DFT results

1. PtRuW2 (space group I4/mmm, #139): optB88-vdW unit cell volume (Z = 2) 122.3 Å³
2. TaCo4Al5 (space group P4/mmm): r2SCAN meta-GGA volume of the conventional unit cell (Z = 1) 122.9 Å³